Computed values

TlMnSn2Cl8 (P-1); r²SCAN+U+rVV10; magnetization: 0.15 T
Ti₆Co₅Pd (Immm, No. 71); DFT-r2SCAN; magnetization: 0.37 T; spin polarization at EF: 34 %
NaScVCl6 (P-31c); r²SCAN+U; magnetization: 0.16 T
CrP₂O₇ (C2/c, No. 15); r²SCAN+U; magnetization: 0.20 T
Mn₃Zr₃S₈ (R3̄m, No. 166); DFT-r2SCAN; magnetization: 0.15 T; spin polarization at EF: -12 %
Ra₄YMn₃O₁₂ (R3̄m, No. 166); r²SCAN+U; magnetization: 0.32 T; spin polarization at EF: 93 %
Gd₆OsO₁₂ (R3̄, No. 148); DFT-r2SCAN; magnetization: 0.70 T
LaCoB (P4/nmm, No. 129); r²SCAN+rVV10; magnetization: 0.089 T; spin polarization at EF: -3 %
Cr3Mn5 (Cmmm); DFT-r2SCAN; magnetization: 0.14 T; spin polarization at EF: 22 %
Na3PuBr6 (R3); r²SCAN+rVV10; magnetization: 0.19 T
Co8Cu (I4/mmm); DFT-r2SCAN; magnetization: 1.75 T; spin polarization at EF: -60 %
Fe₂Pd₈Au (C2/m, No. 12); DFT-r2SCAN; magnetization: 0.65 T; spin polarization at EF: -64 %
Pd₁₂Ag₃Sb (P4/mmm, No. 123); DFT-r2SCAN; magnetization: 0.040 T; spin polarization at EF: -13 %
Rh₂CuBi (Fm3̄m, No. 225); DFT-r2SCAN; magnetization: 0.031 T; spin polarization at EF: 27 %
HfNb₃Co₈ (R3m, No. 160); DFT-r2SCAN; magnetization: 0.86 T; spin polarization at EF: 16 %
Mg₁₄ZrAl (P6̄m2, No. 187); DFT-r2SCAN; magnetization: 0.011 T; spin polarization at EF: -3 %
Li₃ScNp₂Se₆ (C2/m, No. 12); DFT-r2SCAN; magnetization: 0.33 T
Sr₄Ti₄O₁₁ (Amm2, No. 38); DFT-r2SCAN; magnetization: 0.092 T; spin polarization at EF: 62 %
TlCoGaF₆ (C2, No. 5); r²SCAN+U; magnetization: 0.24 T
TlVBr₄ (C2/m, No. 12); r²SCAN+U+rVV10; magnetization: 0.13 T
Ce₅Mg₄₁ (I4/m, No. 87); DFT-r2SCAN; magnetization: 0.062 T; spin polarization at EF: 15 %
ZrNi₉Zn₂ (R3̄m, No. 166); DFT-r2SCAN; magnetization: 0.23 T; spin polarization at EF: -53 %
Li2UNp2S6 (C2/m); DFT-r2SCAN; magnetization: 0.45 T
CaLaMn₂O₆ (P2₁/m, No. 11); r²SCAN+U; magnetization: 0.72 T; spin polarization at EF: 100 %
NpP₂BrO₈ (P1̄, No. 2); DFT-r2SCAN; magnetization: 0.12 T
SrCrNiP₂ (I4̄m2, No. 119); DFT-r2SCAN; magnetization: 0.26 T; spin polarization at EF: 92 %
CuMg2Nb2O8 (C2/c); DFT-r2SCAN; magnetization: 0.081 T
LiAgNpBr₆ (P3̄1c, No. 163); r²SCAN+U; magnetization: 0.13 T
C₄H₁₂CuN₁₀O₈ (P2₁/c, No. 14); r²SCAN+rVV10; magnetization: 0.037 T
MnF3 (P321); r²SCAN+U; magnetization: 0.99 T
BaPuV₂O₈ (C2/m, No. 12); DFT-r2SCAN; magnetization: 0.23 T
Sc₄CoGa (C2/c, No. 15); DFT-r2SCAN; magnetization: 0.14 T; spin polarization at EF: 2 %